First-principles data

| Formula | Space group | Method | Remark | Total spin moment per formula unit [μB] |
|---|---|---|---|---|
| orthorhombic CuAgPtCo | Pmm2 | HSE12s | another spin order may be lower | 2.81 |